{"formula": "TaMoC₂", "sg": "P6̄m2", "xc": "r²SCAN", "volume of the unit cell [Å³]": 43.72, "number of atoms in the cell": 4, "volume per atom [Å³]": 10.93}
{"formula": "Ta4C3Sb2", "sg": "P-3m1", "xc": "r²SCAN", "unit cell volume (9 atoms) [Å³]": 144.2, "volume per atom [Å³]": 16.02}
{"formula": "La₂MgNbO₆", "sg": "P2₁/c", "xc": "r²SCAN", "cell volume V (Z = 2) [Å³]": 256.8}
{"formula": "La₂Co₂O₇", "sg": "I4̄", "xc": "r²SCAN+U", "volume of the unit cell [Å³]": 561.9, "number of formula units Z": 4, "volume per atom [Å³]": 12.77}
{"formula": "DyBi", "sg": "Fm-3m", "xc": "r²SCAN+rVV10", "cell volume (8 atoms) [Å³]": 246.6}
{"formula": "CaRhSiN", "sg": "P4/nmm", "xc": "PET-OMat-S (machine-learned potential)", "cell volume V (Z = 2) [Å³]": 127.8, "volume per atom [Å³]": 15.97}
{"formula": "Zn₅NiO₆", "sg": "C2/m", "xc": "rigid-ion Morse (force field)", "unit cell volume [Å³]": 217.8, "number of formula units Z": 2}
{"formula": "KNiCl₃", "sg": "P6₃/mmc", "xc": "r²SCAN+rVV10", "conventional cell volume (Z = 2) [Å³]": 230.3}
{"formula": "Ge₃N₄", "sg": "I4̄3d", "xc": "PBEsol", "unit-cell volume [Å³]": 316.2, "number of formula units Z": 4, "volume per atom [Å³]": 11.29}
{"formula": "ScFBrI", "sg": "R3m", "xc": "r²SCAN+D3(BJ)", "unit-cell volume (hexagonal axes, Z = 3) [Å³]": 278.3}
{"formula": "Ni₄AgCuSn₂", "sg": "P4/mmm", "xc": "PBE", "cell volume V (Z = 1) [Å³]": 115.9}
{"formula": "CaMgTe₂", "sg": "R3̄m", "xc": "r²SCAN+rVV10", "unit cell volume (hexagonal axes) [Å³]": 347.0, "number of atoms in the cell": 12, "volume per atom [Å³]": 28.92}
{"formula": "Ca2Rh3P", "sg": "R-3m", "xc": "r²SCAN", "unit cell volume (hexagonal axes, 18 atoms) [Å³]": 300.6, "volume per atom [Å³]": 16.70}
{"formula": "BaCeFe2O6", "sg": "P4/mmm", "xc": "r²SCAN", "remark": "doubtful", "conventional cell volume (10 atoms) [Å³]": 118.8}
{"formula": "Rb₂FeI₂Br₂", "sg": "P2", "xc": "r²SCAN+U", "cell volume V (Z = 2) [Å³]": 706.6, "volume per atom [Å³]": 50.47}
{"formula": "hambergite (Be₂(BO₃)(OH))", "xc": "r²SCANh", "conventional cell volume (Z = 8) [Å³]": 521.6}
{"formula": "Ge3Si", "sg": "P21/m", "xc": "PBEsol", "volume of the unit cell [Å³]": 177.1, "number of atoms in the cell": 8}
{"formula": "TiNb₅Sb₂", "sg": "P4̄m2", "xc": "r²SCAN+SOC", "unit cell volume (8 atoms) [Å³]": 146.2, "volume per atom [Å³]": 18.28}
{"formula": "Ga₇AlP₈", "sg": "P3m1", "xc": "GFN1-xTB (tight binding)", "volume of the conventional unit cell [Å³]": 358.1, "number of formula units Z": 1}
{"formula": "Sc₄Cr₅Re₂O₂₈", "sg": "P1", "xc": "r²SCAN+rVV10", "unit cell volume (Z = 1) [Å³]": 618.9}
{"formula": "ScGaCO", "sg": "R-3m", "xc": "HSE06", "conventional cell volume (hexagonal axes, 24 atoms) [Å³]": 285.9, "volume per atom [Å³]": 11.91}
{"formula": "TaNbCo₆Al₄", "sg": "Pmm2", "xc": "PET-OMat-S (machine-learned potential)", "unit cell volume [Å³]": 153.8, "number of formula units Z": 1, "volume per atom [Å³]": 12.82}
{"formula": "chalcopyrite ZnSnP2", "sg": "I-42d", "xc": "revPBE+D3(BJ)", "conventional cell volume [Å³]": 353.3, "number of atoms in the cell": 16, "volume per atom [Å³]": 22.08}
{"formula": "Pt₂Ga₂Al", "sg": "P3̄m1", "xc": "r²SCAN", "cell volume [Å³]": 80.80, "number of formula units Z": 1}
{"formula": "V2AlC MAX phase", "sg": "P63/mmc", "xc": "MACE-MPA-0 (machine-learned potential)", "cell volume V [Å³]": 96.57, "number of formula units Z": 2}
{"formula": "VWCr₂", "sg": "Fm3̄m", "xc": "r²SCAN", "unit cell volume (16 atoms) [Å³]": 206.9}
{"formula": "TiRhAgAl", "sg": "I-4m2", "xc": "r²SCAN+rVV10", "cell volume [Å³]": 120.8, "number of formula units Z": 2}
{"formula": "CdTe", "sg": "P6₄22", "xc": "r²SCAN+rVV10", "conventional cell volume (Z = 3) [Å³]": 184.9, "volume per atom [Å³]": 30.82}
{"formula": "Cs₆OI₄", "sg": "R3̄c", "xc": "PBE", "unit-cell volume (hexagonal axes, 66 atoms) [Å³]": 3503}
{"formula": "C₁₀H₂₁NO₃", "sg": "P2₁", "xc": "r²SCAN+rVV10", "conventional cell volume [Å³]": 520.1, "number of formula units Z": 2, "volume per atom [Å³]": 7.430}
{"formula": "Cs₆AgAuO₂", "sg": "P6̄m2", "xc": "r²SCAN", "cell volume V (Z = 1) [Å³]": 392.3}
{"formula": "Pb₃ZnS₂Se₂", "sg": "P3m1", "xc": "PBEsol", "cell volume (8 atoms) [Å³]": 243.5}